Task: estimate the r²SCAN result for Ge1 Ni6 Ti1 [P4/mmm, No. 123].
Answer: net magnetic moment 0.00 μB/formula unit

Task: estimate the LDA result for Ni1 Pt1 Rh6 [Cmmm, No. 65] (remark: doubtful).
Answer: net magnetic moment 0.00 μB per formula unit

Q: What does GGA-PBE give for Co3 Fe1 Ni3 Pd1 [P4mm, No. 99] (remark: another spin order may be lower)?
A: The total spin moment is 10.11 μB/formula unit.

Q: What does r²SCAN give for Cs3TlMo2O8 [P-3m1]?
A: The net moment is 0.00 μB/formula unit.

Q: What does GGA-PBEsol give for MnNi7 [Fm-3m]?
A: The magnetic moment is 7.68 μB per formula unit.

Task: estimate the r²SCAN+U result for VOF (vanadium(III) oxyfluoride) [P2_1/c, No. 14].
Answer: total magnetic moment per formula unit 2.00 μB

Task: estimate the r²SCAN result for Ti6AlGe [P-6m2].
Answer: net magnetic moment 0.00 μB per formula unit

Q: What does r²SCAN give for HfVCoSi2 [I-4m2] (remark: doubtful: it relaxed to a cell whose proportions differ from the given one's by over 8%; another spin order may be lower)?
A: The total spin moment is 3.79 μB per formula unit.